* trigonal Ca<sub>3</sub>Pd<sub>9</sub>B<sub>2</sub>As in No. 164: r2SCAN modulus of the arsenic nuclear quadrupole coupling e²Qq/h 32.2 MHz, highest pure quadrupole resonance frequency of arsenic 16.1 MHz
* rhombohedral Sr<sub>3</sub>GaN<sub>3</sub> in No. 160: r2SCAN modulus of the gallium nuclear quadrupole coupling e²Qq/h 85.4 MHz, highest pure quadrupole resonance frequency of gallium 42.7 MHz, main component V<sub>zz</sub> of the EFG tensor at N 3.21 ×10²¹ V/m², η of the EFG at N 0.33, modulus of the nitrogen nuclear quadrupole coupling e²Qq/h 1.59 MHz, highest pure quadrupole resonance frequency of nitrogen 1.32 MHz
* orthorhombic ordered AgIn<sub>0.5</sub>Al<sub>0.5</sub> in No. 25: r2SCAN modulus of the aluminum nuclear quadrupole coupling e²Qq/h 5.37 MHz, highest pure quadrupole resonance frequency of aluminum 1.51 MHz
* tetragonal BaCuGaGe<sub>2</sub> in No. 119: r2SCAN modulus of the copper nuclear quadrupole coupling e²Qq/h 8.92 MHz, highest pure quadrupole resonance frequency of copper 4.46 MHz, main component V<sub>zz</sub> of the EFG tensor at Ga -4.68 ×10²¹ V/m², η of the EFG at Ga 0.00, modulus of the gallium nuclear quadrupole coupling e²Qq/h 19.4 MHz, highest pure quadrupole resonance frequency of gallium 9.69 MHz